Calculated properties

Formula, Symmetry, System, expt., Functional, Remark, Result
Pt3SnSeS7, Cm, "neutral S vacancy (site 4 of 7), 24-atom cell", -, HSE06+D3(BJ), -, calculated largest energy gap near the Fermi level 0.576 eV; calculated occupied-unoccupied gap 0.576 eV
K2NaMoF6, Fm-3m, -, -, r2SCAN+U, -, mean K Bader volume 19.9 Å^3; mean Na Bader volume 7.2 Å^3; mean Mo Bader volume 12.3 Å^3; mean F Bader volume 15.7 Å^3
CrO, #66, -, -, r2SCAN+U, -, Pugh ratio (K/G) 3.88; longitudinal speed of sound 6.49 km/s; speed of sound (transverse waves) 2.84 km/s; average elastic wave velocity vm 3.21 km/s; Debye temperature (ΘD) 420 K; theoretical minimum κL 1.3 W/(m K)
As3NiRh4Sr2, #115, -, -, DFT-r2SCAN, -, occupation n_3d per Ni atom 8.8; occupied Ni 3d band centre relative to EF -1.88 eV; occupation n_4d per Rh atom 8.5; occupied Rh 4d band centre relative to EF -2.80 eV; occupation n_4s per As atom 1.6; occupied As 4s band centre relative to EF -11.94 eV
AlAs3BiGa3, #160, -, -, PET-MAD-S 1.6 (machine-learned potential), "metallic, and in good metals electrons carry most of the heat; the lattice part leaves out scattering by electrons, so may be too high", "lowest q = 0 optical phonon frequency ν_opt (minus sign if imaginary) 39.74 cm^-1; average lattice thermal conductivity at 300 K 13.94 W/(m K); phonon thermal conductivity perpendicular to the c-axis at 300 K 17.85 W/(m K); κL,c(300 K) 6.108 W/(m K); direction-averaged lattice contribution to the thermal conductivity at 300 K with every element isotopically pure 14.12 W/(m K)"
SbGaO2Se, P4mm, -1.5% biaxial strain in the (001) plane, -, rMGGAC, -, calculated minimum vertical band gap 2.534 eV
Co2Ni3Pt3, #71, -, -, DFT-r2SCAN, -, ⟨q_Bader⟩(Co) 0.41 e; ⟨q_Bader⟩(Ni) 0.30 e; ⟨q_Bader⟩(Pt) -0.57 e
2H graphite (C), -, +1.5% axial strain along [1-100] at fixed cross-section, "unstrained C (graphite, P63/mmc): refractive index 2.52 (at 550 nm, ellipsometry)", r2SCAN+rVV10, -, R(589 nm) 27.16 %; index of refraction at 589 nm 2.490; extinction coefficient k at 589 nm 1.222; index of refraction at 193 nm 0.839; extinction coefficient k at 193 nm 0.574
VSb3(PO4)4, Pm, -, -, r2SCAN+U, -, average vanadium spin moment with its induced spin polarisation included 2 μ_B
Li(110)/MgAl2Se4(0001) stack, -, -, -, r2SCAN+rVV10, this method failed a lab check: work of separation, separation work 0.28 J/m²
Ag3F2S, #71, -, -, "phonons alone in r2SCAN, at 300 K", -, electronic mean free path ℓ at T = 300 K calculated with r²SCAN 3.2 nm
Ag4Ga2Sr, #65, -, -, r2SCAN+rVV10, -, V/N 20 Å^3/atom
B2Na2S5, #62, -, -, r2SCAN shifted to the HSE06 gap, -, index of refraction for a-polarized light (589 nm) 2.15; index of refraction for b-polarized light (589 nm) 1.78; refractive index n in the crystallographic c direction at λ = 589 nm 2.26
CaMo2O8Sr, #82, -, -, DFT-r2SCAN, -, ρ 4.473 g/cm³; average nearest-neighbor distance 1.902 Å; unit-cell edge length a 5.332 Å; lattice constant c 11.69 Å; avg. distance from Ca to its 8 NNs 2.500 Å; avg. distance from Sr to its 8 NNs 2.562 Å
AsBiGa2O6, #15, -, -, r2SCAN + spin-orbit coupling, -, SOC-induced valence-band spin splitting 0.00 meV; valence-band spin-splitting strength αv 0.00 eV Å; conduction-band spin splitting 0.00 meV; coefficient α of the linear-in-k spin splitting in the conduction band 0.00 eV Å
CaGeO3, P-1, "interstitial O, in the growth that favours it most", -, r2SCAN with HSE06 band edges, -, defect formation energy E^f for a mid-gap Fermi level 2.33 eV